{"compound": "NbN", "space_group": "I41md", "method": "r²SCAN", "max. EO coefficient rij [pm/V]": 2.10, "largest product of the cubed refractive index and the Pockels coefficient [pm/V]": 217, "maximum electro-optic figure of merit n³r/ε (ε along the field) [pm/V]": 9.03}
{"compound": "Ag2Y2Te3Se", "space_group": "#8", "method": "r2SCAN and r2SCAN+rVV10", "max. EO coefficient rij [pm/V]": 3.52, "largest product of the cubed refractive index and the Pockels coefficient [pm/V]": 94.9, "maximum electro-optic figure of merit n³r/ε (ε along the field) [pm/V]": 5.50}
{"compound": "Ca8N4Se", "space_group": "F-43m", "method": "r²SCAN", "max. EO coefficient rij [pm/V]": 3.85, "largest product of the cubed refractive index and the Pockels coefficient [pm/V]": 84.6, "maximum electro-optic figure of merit n³r/ε (ε along the field) [pm/V]": 5.46, "refr. index": 2.802}
{"compound": "Y6Sr2BaO12", "space_group": "#174", "method": "r²SCAN", "max. EO coefficient rij [pm/V]": 0.57, "largest product of the cubed refractive index and the Pockels coefficient [pm/V]": 4.34, "maximum electro-optic figure of merit n³r/ε (ε along the field) [pm/V]": 0.19}